First-principles data

Task: estimate the DFT-PBEsol result for orthorhombic Y2Sc5N7 in Immm, orthorhombic.
Answer: cell volume V (Z = 2) 339.0 Å³

Q: What does SevenNet-0 (machine-learned potential) give for cubic Ca2AgSn in Fm-3m, cubic?
A: The unit-cell volume (16 atoms) is 433.3 Å³.

Task: estimate the hybrid DFT (HSE06) result for tetragonal WPd3 in I4/mmm, tetragonal.
Answer: volume of the unit cell (Z = 2) 117.1 Å³ and volume per atom 14.63 Å³

Q: What does MS2 give for cubic PbBi in Fm-3m, cubic?
A: The volume of the unit cell is 259.6 Å³ and the number of formula units Z is 4.